{"formula": "lanthanum nickel silicide (La₃Ni₃Si)", "sg": "C2/m", "xc": "r²SCAN", "DOS(EF) [per eV per atom]": 0.79}